Compound & Space group & Case & Method & Result \\
\hline
cubic diamond (carbon) & - & biaxially strained by -1% in the (111) plane & PET-OMat-S (machine-learned potential) & softest optical mode frequency at q = 0 (negative if unstable) 1250 cm-1 \\
beta-cobalt aluminide & - & +0.75% uniaxial strain parallel to [110] & BLYP & softest optical mode frequency at q = 0 (negative if unstable) 284.0 cm-1 \\
CuAu-ordered GaAlN$_2$ & - & - & PET-OMat-S (machine-learned potential) & softest optical mode frequency at q = 0 (negative if unstable) 250.8 cm-1; isotropic average of the lattice thermal conductivity tensor at 300 K 124.4 W/mK; lattice contribution to the thermal conductivity normal to the c axis at 300 K 138.8 W/mK; lattice thermal conductivity κ$_L$ along c at 300 K 95.50 W/mK; directionally averaged lattice thermal conductivity at 300 K without isotope scattering 132.5 W/mK \\
SnSi5 & I-4m2 & - & PET-MAD-S 1.6 (machine-learned potential) & softest optical mode frequency at q = 0 (negative if unstable) 96.23 cm-1 \\